DFT results

Formula	Space group	Method	Result
Ag5CuBi2	Pmm2	DFT (LDA)	unit cell volume (8 atoms) 150.0 Å³
CaNi2B2	C2/c	r2SCAN+rVV10	unit cell volume (20 atoms) 240.4 Å³
Hg2ZnSe2Te	I-4m2	PET-MAD-S 1.6 (machine-learned potential)	unit cell volume 347.5 Å³; number of formula units Z 2
Ba2CaTeO6	Fm-3m	DFT-r2SCAN	cell volume (Z = 4) 594.8 Å³
VTaN2	Imm2	DFT-PBE	unit cell volume (Z = 2) 79.11 Å³
AgAu	Pmma	N12	volume of the conventional unit cell (Z = 2) 68.75 Å³; volume per atom 17.19 Å³
Hf5NbRu4	P4/mmm	DFT-r2SCAN	volume of the conventional unit cell (10 atoms) 174.6 Å³
Li4TiS4	I222	r2SCAN+rVV10	unit cell volume 1045 Å³; number of formula units Z 6
HfZr2Au	P4/mmm	WC	unit cell volume 82.60 Å³; number of atoms in the cell 4; volume per atom 20.65 Å³
GaAlB2P4	Amm2	Hartree-Fock+SOC	conventional cell volume 263.1 Å³; number of formula units Z 2; volume per atom 16.44 Å³
kesterite Cu2CdGeSe4	I-4	DFT-PBEsol	cell volume V 363.2 Å³; number of atoms in the cell 16
Rb2TeSOF4	Cm	DFT-r2SCAN	volume of the unit cell (18 atoms) 363.3 Å³